We ran isotropic Eliashberg theory in r²SCAN on Dy3P2Se in P-3m1 and found that its r2SCAN-based critical temperature within the isotropic Migdal–Eliashberg formalism is 0.0 K.

We ran isotropic Eliashberg theory in r²SCAN on WSc2C2 in C2/c and found that its r2SCAN-based critical temperature within the isotropic Migdal–Eliashberg formalism is 0.1 K.